According to r²SCAN (on a learned potential's structures, which DFT didn't relax again where its forces were small, with any size correction from that potential's own relaxations), B2Cd3O6 [Pnnm, no. 58] has a diffusion barrier for interstitial Cu of 0.60 eV.

At the r²SCAN (on a learned potential's structures, which DFT didn't relax again where its forces were small, with any size correction from that potential's own relaxations) level, hexagonal perovskite Ba5Nb4O15 (ion: Cu, by: interstitial, directions: 1) shows a diffusion barrier for interstitial Cu of 1.46 eV.

According to r²SCAN (on a learned potential's structures, which DFT didn't relax again where its forces were small, with any size correction from that potential's own relaxations), O7SbY3 [Cmcm, no. 63] has a diffusion barrier for interstitial Cu of 1.24 eV.